First-principles data

Within r2SCAN+rVV10, trigonal LiBiCdCl₆ (P312, no. 149) is found to have a formation enthalpy of -1.47 eV atom⁻¹. Within PBEsol+DMFT at 1200 K, paramagnetic, Nd2NiRuO6 (P21/c) (double counting: following, kelvin: 1200) (remark: 4f levels left out; 4f moments left out) is found to have a paramagnetic DMFT band gap of 0.7 eV, a largest long-lived local moment along one axis in paramagnetic DMFT of 1.8 μB and a largest single-axis instantaneous local moment from dynamical mean-field theory of 2.03 μB.